r2SCAN meta-GGA predicts that full-Heusler Fe2TiSi has a bulk modulus of 251 GPa. HSE06 hybrid DFT predicts that the fluorine-nitrogen pair (FC–NC) in 4H-SiC has a transition level above valence band (+2/0) of 2.21 eV, a transition level below conduction band (+2/0) of 0.93 eV, a transition level above valence band (0/-1) of 3.01 eV and a transition level below conduction band (0/-1) of 0.13 eV. r2SCAN meta-GGA gives Hf6Ru2Pd5Al16 [I4/mmm] a volume of 16.0 Å³ per atom. r²SCAN+rVV10 gives Ca5GeBr12 [C2/m, #12] a vibrational free energy (50 K) of 21 meV/atom, a vibrational free energy (100 K) of 14 meV/atom, a vibrational free energy (200 K) of -13 meV/atom, a vibrational free energy (298 K) of -52 meV/atom, a vibrational free energy (600 K) of -216 meV/atom and a vibrational free energy (1000 K) of -493 meV/atom. r²SCAN+rVV10 predicts that GdSbAt6 [C2] has an energy above hull of 7 meV/atom, a density of 7.07 g/cm³ and a formation energy with spin-orbit coupling of -0.651 eV/atom. r²SCAN+U gives KV(SO4)2 [C2/m, #12] a calculated band gap of 1.56 eV. r²SCAN+U gives Cs2CaPuBr6 [Fm-3m, #225] an other spins edge below the valence band top of 4.15 eV and an other spins edge above the conduction band bottom of 0.12 eV. DFT (PBEsol) predicts that Mg4ZnO5 [Immm, #71] has a hole mass (harmonic mean over directions) of 2.124 m_e, a shear modulus (Hill average) of 112.3 GPa, a Young's modulus (Hill average) of 274.9 GPa, a Poisson's ratio (Hill average) of 0.224 and a longitudinal speed of sound in a polycrystal of 8.590 km/s. r²SCAN with HSE06 band edges predicts that a vacancy on the tantalum sublattice (VTa) in Sr2TaN3 [C2/c, #15] has a transition level above valence band (-4/-5) of 2.83 eV and a transition level below conduction band (-4/-5) of 0.69 eV. r²SCAN+rVV10 with HSE06 band edges gives a hexagonal PbI2(0001) [4H polytype]/monoclinic LaNbO4(22-1) junction a valence offset (film less substrate) of 1.34 eV. PBEsol+DMFT at 600 K with a fixed double counting predicts that Zr6Rh7Al16 [Fm-3m] has a magnetic ions' share of the states at the poorer edge of the gap by DMFT, taken as 0 if there is no gap or a wide band sets it of 0.00 %. r2SCAN meta-GGA predicts that the (201) surface of Ho2Ir [Pnma] has a surface energy of 1.18 J/m².